Compound  Symmetry  System  Functional  Result
C6H14CuN8O10  P-1, No. 2  -  r²SCAN+rVV10  field gradient Vzz (Cu) -15.6 ×10²¹ V/m²; field gradient's asymmetry (Cu) 0.00; quadrupole coupling size (Cu) 82.8 MHz; highest NQR line (Cu) 41.4 MHz
GaSnO(BO3)  Pnma, No. 62  Sn-119 Mossbauer data  r2SCAN  isomer shift against CaSnO3 or SnO2 (Sn) 3.08 mm/s; quadrupole splitting (Sn) 1.56 mm/s; field gradient Vzz (Sn) -18.8 ×10²¹ V/m²; field gradient's asymmetry (Sn) 0.07